Simulation summary

compound; space group; case; method; tensile surface stress averaged over directions [N/m]
orthorhombic Ba2BiAlS5(011) surface; #62; BaS termination above BiS2; r²SCAN+rVV10; 0.1
triclinic Mn4GaAl(010) surface; #2; half a plane of Al termination above Mn; DFT-r2SCAN; 1.4
tetragonal La3Ni4P4O2(1114) surface; #139; P termination above LaNi2P; DFT-r2SCAN; 0.4
L12 LaPd3; Pm-3m; (111) surface, ending in LaPd3 over LaPd3; DFT-r2SCAN; 2.0
hexagonal SrPtAs(10-10) surface; #194; As (out of PtAs) termination above Pt (out of PtAs) and 2 Sr; DFT-r2SCAN; 0.1
NiAs-type AlAs(0001) surface; #194; half a plane of As termination above Al; DFT-r2SCAN; 0.6
tetragonal YCoGa5(101) surface; #123; half a plane of Y termination above Ga; DFT-r2SCAN; 2.0
orthorhombic YScAu6(010) surface; #25; half a plane of ScAu termination above 2 Au; DFT-r2SCAN; 1.3